First-principles data

intermetallic La2Pt3Ga4Sn (P-4m2) / r2SCAN / average volume of lanthanum atoms by Bader partitioning: 21.8 Å^3 / average volume of platinum atoms by Bader partitioning: 25.5 Å^3 / average volume of gallium atoms by Bader partitioning: 15.2 Å^3 / average volume of tin atoms by Bader partitioning: 22.6 Å^3
ReTe2Cl12 (P-1) / r2SCAN+rVV10 / average volume of rhenium atoms by Bader partitioning: 13.3 Å^3 / average volume of tellurium atoms by Bader partitioning: 18.9 Å^3 / average volume of chlorine atoms by Bader partitioning: 29.4 Å^3
Cr2IrC (R3m) / r2SCAN / average volume of chromium atoms by Bader partitioning: 8.6 Å^3 / average volume of iridium atoms by Bader partitioning: 17.4 Å^3 / average volume of carbon atoms by Bader partitioning: 8.9 Å^3
TiNb6Rh2 (C2/m) / r2SCAN / average volume of titanium atoms by Bader partitioning: 10.6 Å^3 / average volume of niobium atoms by Bader partitioning: 16.5 Å^3 / average volume of rhodium atoms by Bader partitioning: 20.9 Å^3
C22H38O6 (P1) / r2SCAN+rVV10 / average volume of carbon atoms by Bader partitioning: 8.2 Å^3 / average volume of hydrogen atoms by Bader partitioning: 6.3 Å^3 / average volume of oxygen atoms by Bader partitioning: 14.9 Å^3
intermetallic Ti2Ta2Mo3 (C2/m) / r2SCAN / average volume of titanium atoms by Bader partitioning: 10.8 Å^3 / average volume of tantalum atoms by Bader partitioning: 17.9 Å^3 / average volume of molybdenum atoms by Bader partitioning: 19.3 Å^3
Zr6Ga3C2N (C2/m) / r2SCAN / average volume of zirconium atoms by Bader partitioning: 13.9 Å^3 / average volume of gallium atoms by Bader partitioning: 24.6 Å^3 / average volume of carbon atoms by Bader partitioning: 14.4 Å^3 / average volume of nitrogen atoms by Bader partitioning: 12.7 Å^3
Sc4GaSe2S (P2/m) / r2SCAN / average volume of scandium atoms by Bader partitioning: 11.5 Å^3 / average volume of gallium atoms by Bader partitioning: 29.1 Å^3 / average volume of selenium atoms by Bader partitioning: 29.3 Å^3 / average volume of sulfur atoms by Bader partitioning: 26.2 Å^3
CsBaBiCl6 (P-31c) / r2SCAN+rVV10 / average volume of cesium atoms by Bader partitioning: 39.5 Å^3 / average volume of barium atoms by Bader partitioning: 28.4 Å^3 / average volume of bismuth atoms by Bader partitioning: 20.3 Å^3 / average volume of chlorine atoms by Bader partitioning: 37.6 Å^3
barium lanthanum gold selenide BaLaAuSe3 (Cmcm) / r2SCAN+rVV10 / average volume of barium atoms by Bader partitioning: 27.0 Å^3 / average volume of lanthanum atoms by Bader partitioning: 21.2 Å^3 / average volume of gold atoms by Bader partitioning: 24.4 Å^3 / average volume of selenium atoms by Bader partitioning: 32.2 Å^3
Sb2OF8 (P2/c) / r2SCAN+rVV10 / average volume of antimony atoms by Bader partitioning: 8.8 Å^3 / average volume of oxygen atoms by Bader partitioning: 15.9 Å^3 / average volume of fluorine atoms by Bader partitioning: 14.5 Å^3
barium cobalt vanadium oxide BaCo2V2O8 (R-3) / r2SCAN+U / average volume of barium atoms by Bader partitioning: 24.1 Å^3 / average volume of cobalt atoms by Bader partitioning: 8.8 Å^3 / average volume of vanadium atoms by Bader partitioning: 7.4 Å^3 / average volume of oxygen atoms by Bader partitioning: 13.9 Å^3
Ti2Ru3Si (Cmmm) / r2SCAN / average volume of titanium atoms by Bader partitioning: 8.8 Å^3 / average volume of ruthenium atoms by Bader partitioning: 17.6 Å^3 / average volume of silicon atoms by Bader partitioning: 11.7 Å^3
Sr2BiSbS5 (Cmc21) / r2SCAN+rVV10 / average volume of strontium atoms by Bader partitioning: 19.5 Å^3 / average volume of bismuth atoms by Bader partitioning: 22.1 Å^3 / average volume of antimony atoms by Bader partitioning: 22.5 Å^3 / average volume of sulfur atoms by Bader partitioning: 29.7 Å^3
intermetallic Mg2RhIrSn4 (Amm2) / r2SCAN / average volume of magnesium atoms by Bader partitioning: 7.1 Å^3 / average volume of rhodium atoms by Bader partitioning: 25.4 Å^3 / average volume of iridium atoms by Bader partitioning: 28.6 Å^3 / average volume of tin atoms by Bader partitioning: 23.7 Å^3
C9H9NO2S (P-1) / r2SCAN+rVV10 / average volume of carbon atoms by Bader partitioning: 10.3 Å^3 / average volume of hydrogen atoms by Bader partitioning: 6.1 Å^3 / average volume of oxygen atoms by Bader partitioning: 19.1 Å^3 / average volume of nitrogen atoms by Bader partitioning: 21.1 Å^3 / average volume of sulfur atoms by Bader partitioning: 6.9 Å^3
lithium neodymium germanide Li2Nd2Ge3 (Cmcm) / r2SCAN / average volume of lithium atoms by Bader partitioning: 3.5 Å^3 / average volume of neodymium atoms by Bader partitioning: 22.0 Å^3 / average volume of germanium atoms by Bader partitioning: 31.0 Å^3
magnesium lead germanide Mg6Pb2Ge (Immm) / r2SCAN / average volume of magnesium atoms by Bader partitioning: 8.1 Å^3 / average volume of lead atoms by Bader partitioning: 60.7 Å^3 / average volume of germanium atoms by Bader partitioning: 53.3 Å^3